Calculated properties

Task: estimate the r²SCAN result for SrS3 (strontium sulfide) (No. 113).
Answer: vibrational entropy (50 K) 14.8 J/(mol K), vibrational entropy (100 K) 45.6 J/(mol K), vibrational entropy (200 K) 95.2 J/(mol K), vibrational entropy (298 K) 130.0 J/(mol K), vibrational entropy (600 K) 196.0 J/(mol K) and vibrational entropy (1000 K) 246.0 J/(mol K)

Task: estimate the r²SCAN result for Ni5RuAl6 intermetallic (No. 65).
Answer: energy above hull 25 meV/atom, cohesive energy 4.94 eV/atom, states at Fermi level 0.44 per eV per atom, unenhanced Sommerfeld coefficient 12.5 mJ/(mol K²) and density 6.41 g/cm³

Task: estimate the PBEsol+DMFT result for Nb6WAl intermetallic (No. 200).
Answer: electronic heat capacity coefficient γ 19.016 mJ/(mol K²)

Q: What does r²SCAN+rVV10 give for BrHORb2 (No. 11)?
A: The vibrational entropy (50 K) is 38.0 J/(mol K), the vibrational entropy (100 K) is 85.5 J/(mol K), the vibrational entropy (200 K) is 148.0 J/(mol K), the vibrational entropy (298 K) is 189.0 J/(mol K), the vibrational entropy (600 K) is 266.0 J/(mol K) and the vibrational entropy (1000 K) is 325.0 J/(mol K).

Task: estimate the r²SCAN result for Au-alloyed Ni3Sn2 (Au site fraction 2/12 on the Ni sublattice).
Answer: volume change on forming from the elements -12.37 %, heat of formation -0.2230 eV/atom and energy above competing phases 0.0241 eV/atom

Q: What does r²SCAN give for Ba3Ag4Ge4 (barium silver germanide) (No. 71)?
A: The energy above hull is 66 meV/atom, the cohesive energy is 3.43 eV/atom, the states at Fermi level is 0.50 per eV per atom, the unenhanced Sommerfeld coefficient is 12.9 mJ/(mol K²) and the density is 6.57 g/cm³.

Task: estimate the r²SCAN+rVV10 result for ScInTe3 (Cmc21).
Answer: vibrational entropy (50 K) 41.5 J/(mol K), vibrational entropy (100 K) 96.0 J/(mol K), vibrational entropy (200 K) 170.5 J/(mol K), vibrational entropy (298 K) 218.0 J/(mol K), vibrational entropy (600 K) 304.0 J/(mol K) and vibrational entropy (1000 K) 367.0 J/(mol K)

Q: What does PBEsol+DMFT give for NbWCo10 intermetallic (No. 149) (P = 1.5 GPa)?
A: The electronic heat capacity coefficient γ is 86.42 mJ/(mol K²).

Q: What does PBEsol+DMFT give for MgY2Rh2 intermetallic (No. 71) (P = 1.5 GPa)?
A: The electronic heat capacity coefficient γ is 7.015 mJ/(mol K²).

Task: estimate the PBEsol+DMFT result for the (11-20) surface of IrCo intermetallic (No. 187) (6.6 Å thick film).
Answer: electronic heat capacity coefficient γ 41.88 mJ/(mol K²)

Q: What does r²SCAN give for Pd5B (palladium boride) (No. 14)?
A: The energy above hull is 0.0 meV/atom, the cohesive energy is 4.68 eV/atom, the states at Fermi level is 0.31 per eV per atom, the unenhanced Sommerfeld coefficient is 4.38 mJ/(mol K²) and the density is 10.86 g/cm³.

Task: estimate the PBEsol+DMFT result for the (001) surface of ZrVSe4 (P21) (13.1 Å film).
Answer: electronic heat capacity coefficient γ 20.226 mJ/(mol K²)